## CaCuO$_{2}$ (space group P2$_{1}$/m)
LDA results
N(E) within ~0.2 eV of E$_{F}$: 0.254 states/eV per atom

## Zr$_{2}$WCo$_{3}$AlGe$_{2}$ (space group Pm)
r2SCAN results
N(E) within ~0.2 eV of E$_{F}$: 0.510 states/eV per atom
spin polarization near the Fermi level: 5.55 %
highest spin magnetic moment among all atomic sites: 1.677 μ_B